First-principles data

G0W0@PBEsol predicts that orthorhombic Fe₃B [Pnma] has an inelastic lifetime τ of 2 eV electrons from PBEsol-based G0W0 of 3.0 fs, an electron λ_inel (2 eV, G₀W₀ on PBEsol) of 0.6 nm, an electron λ_inel (5 eV, G₀W₀ on PBEsol) of 0.4 nm, a G0W0/PBEsol hot-hole lifetime at 2 eV of 3.1 fs, a PBEsol+G₀W₀ inelastic mean free path (IMFP) of 2 eV holes of 0.3 nm and a λ_maj/λ_min for 2 eV electrons (G0W0/PBEsol) of 11.4.